{"formula": "HfNi3Ga2", "sg": "P63/mmc", "xc": "r²SCAN", "ρλ figure of merit along the worst transport axis [×10⁻¹⁶ Ω m²]": 16.2}
{"formula": "Ba2InGaO5", "sg": "Imma", "case": "Co_Ga center", "xc": "r²SCAN with HSE06 band edges", "ZPL of the conduction-band-to-defect transition (initial charge state +1) [eV]": 2.17, "E_rel (e⁻ capture at q = +1) [eV]": 0.86, "average phonon energy ⟨ħω⟩ for electron trapping at a defect of charge +1 [meV]": 65, "S (Huang–Rhys, lower bound) for e⁻ capture at q = +1": 13.1, "peak emission energy Eem for electron capture at charge +1 (if radiative) [eV]": 1.31}
{"formula": "Ti2Pd10AgAu5In2", "sg": "C2/m", "xc": "r²SCAN", "K0 [GPa]": 163}
{"formula": "La2YLuO6", "sg": "P21/c", "case": "v_O^{0} center (site 3 of 3), 40-atom cell, from the pure elements", "xc": "SevenNet-l3i5 (machine-learned potential)", "formation enthalpy [eV]": 7.2}
{"formula": "Ba2LaFeO6", "sg": "Fm-3m", "case": "at 600 K", "xc": "r²SCAN+U", "median mean free path (MFP) of heat-conducting phonons [nm]": 1.8, "median phonon group velocity (heat-carrying modes) [km/s]": 2.4, "thermal-conductivity-weighted median phonon lifetime [ps]": 1.1}
{"formula": "Pd8Ge2As", "sg": "C2/m", "xc": "r²SCAN", "calculated VBM–CBM gap [eV]": 0.0}
{"formula": "TiTa3O6", "sg": "R-3", "xc": "r²SCAN+U", "highest LO frequency of the IR-active modes [cm⁻¹]": 752}
{"formula": "Zr3CuAl3Si2", "sg": "P-62m", "xc": "PET-MAD-S 1.6 (machine-learned potential)", "GH [GPa]": 62.85, "modulus of elasticity (Hill average) [GPa]": 161.1, "elastic stiffness constant C11 [GPa]": 180.1, "elastic stiffness constant C12 [GPa]": 79.02, "elastic stiffness constant C13 [GPa]": 100.1, "elastic stiffness constant C33 [GPa]": 190.1}
{"formula": "Y2Pd3Ga4Al", "sg": "P-4m2", "xc": "r²SCAN", "4p-projected electron count per Ga site in the occupied bands": 2.3, "DOS-weighted average of E − EF over occupied Ga 4p states [eV]": -2.99, "3p-projected electron count per Al site in the occupied bands": 2.2, "DOS-weighted average of E − EF over occupied Al 3p states [eV]": -3.66}
{"formula": "Ag3Au6Zn", "sg": "P21/m", "xc": "r²SCAN", "mean atoms-in-molecules (AIM) basin volume for Ag [Å³]": 15.8, "mean atoms-in-molecules (AIM) basin volume for Au [Å³]": 18.7, "mean atoms-in-molecules (AIM) basin volume for Zn [Å³]": 11.4}
{"formula": "melt-quenched amorphous Co67Fe21Hf12", "xc": "r²SCAN", "remark": "a learned potential made the glass; some cells are partly ordered; this method failed its lab check", "κL(300 K) [W m-1 K-1]": 0.73}
{"formula": "HfAgIn", "sg": "Cmcm", "xc": "r²SCAN", "unscreened Drude plasma energy [eV]": 3.83, "smallest principal value of unscreened ħω_p [eV]": 2.66, "lowest plasmon frequency [eV]": 12.47, "solar absorptance at zero transmittance [%]": 44, "visible light transmittance of a 10 nm film [%]": 19, "hyperbolic window width [eV]": 0.00}